Within r2SCAN+rVV10 and r2SCAN, CsCuS4 [P212121] is found to have a largest thickness-shear coupling k² of 1.2 %, a highest transverse thin-film piezoelectric coefficient e_31,f of 0.15 C m⁻² and a highest piezoelectric harvester figure of merit of 0.38 GPa.
orthorhombic ordered Cd₀.₂₅Zn₀.₇₅O [Pmn2₁] was studied in r2SCAN, where its largest thickness-shear coupling k² equals 17.8 %, its highest transverse thin-film piezoelectric coefficient e_31,f equals 1.43 C m⁻² and its highest piezoelectric harvester figure of merit equals 19.9 GPa.
Within r2SCAN+rVV10 and r2SCAN, orthorhombic BaCaZnSb₂ [Cmc2₁] is found to have a largest thickness-shear coupling k² of 7.0 %, a highest transverse thin-film piezoelectric coefficient e_31,f of 0.75 C m⁻² and a highest piezoelectric harvester figure of merit of 3.2 GPa.
rhombohedral Zn₃Al₂Te₆ [R3] was studied in r2SCAN+rVV10 and r2SCAN, where its largest thickness-shear coupling k² equals 0.3 %, its highest transverse thin-film piezoelectric coefficient e_31,f equals 0.08 C m⁻² and its highest piezoelectric harvester figure of merit equals 0.07 GPa.